Mg4ZnSe5 [No. 166], at the lattice parameters of Cd4ZnSe5 / HSE06 / calculated electronic band gap: 1.67 eV
W2MoSi6 [No. 69] / PBEsol / minimum optical phonon frequency ω_min at the Γ point (imaginary modes negative): 138.7 1/cm / dimensionless electron–phonon coupling λ_el-ph: 0.092 / mean free path of electrons at 300 K: 40.72 nm